Cs3Ta(O2)4 (I-42m) | r2SCAN | mean Bader basin volume (Cs): 34.4 Å³ | mean Bader basin volume (Ta): 9.0 Å³ | mean Bader basin volume (O): 14.6 Å³
C₄H₈N₂O₆U (C2/c) | r2SCAN+rVV10 | mean Bader basin volume (N): 12.3 Å³ | mean Bader basin volume (H): 5.1 Å³ | mean Bader basin volume (U): 14.7 Å³ | mean Bader basin volume (C): 8.1 Å³ | mean Bader basin volume (O): 14.7 Å³
Ba1 Ca1 Cu1 F7 (P2₁/c) | r2SCAN | mean Bader basin volume (Ba): 23.8 Å³ | mean Bader basin volume (Ca): 11.6 Å³ | mean Bader basin volume (Cu): 7.0 Å³ | mean Bader basin volume (F): 13.9 Å³
Ca1 La1 Pd1 Zn1 (F4̄3m) | r2SCAN | mean Bader basin volume (Ca): 14.5 Å³ | mean Bader basin volume (La): 24.0 Å³ | mean Bader basin volume (Pd): 31.6 Å³ | mean Bader basin volume (Zn): 26.5 Å³
Mg1 Nb4 Se8 (C2/m) | r2SCAN | mean Bader basin volume (Mg): 6.2 Å³ | mean Bader basin volume (Nb): 13.9 Å³ | mean Bader basin volume (Se): 28.6 Å³
In12Bi3Sb (P4/mmm) | r2SCAN+rVV10 | mean Bader basin volume (In): 25.9 Å³ | mean Bader basin volume (Bi): 32.2 Å³ | mean Bader basin volume (Sb): 31.5 Å³
Au1 Bi5 Ca8 (I4̄) | r2SCAN+rVV10 | mean Bader basin volume (Ca): 15.8 Å³ | mean Bader basin volume (Au): 43.7 Å³ | mean Bader basin volume (Bi): 52.7 Å³
Si2 Y1 (P6/mmm) | r2SCAN | mean Bader basin volume (Y): 15.5 Å³ | mean Bader basin volume (Si): 20.9 Å³
B2 Hf2 Ru5 Zn1 (P4/mbm) | r2SCAN | mean Bader basin volume (Hf): 12.1 Å³ | mean Bader basin volume (Ru): 16.1 Å³ | mean Bader basin volume (Zn): 11.6 Å³ | mean Bader basin volume (B): 7.6 Å³
F6 Pd1 Sc1 (P1̄) | r2SCAN | mean Bader basin volume (Pd): 12.1 Å³ | mean Bader basin volume (Sc): 8.2 Å³ | mean Bader basin volume (F): 14.6 Å³
C₈H₈FNO (Cc) | r2SCAN+rVV10 | mean Bader basin volume (C): 9.9 Å³ | mean Bader basin volume (H): 6.1 Å³ | mean Bader basin volume (O): 17.9 Å³ | mean Bader basin volume (N): 13.4 Å³ | mean Bader basin volume (F): 16.3 Å³
Al1 Co2 Hf2 (Immm) | r2SCAN | mean Bader basin volume (Hf): 14.6 Å³ | mean Bader basin volume (Co): 19.6 Å³ | mean Bader basin volume (Al): 9.1 Å³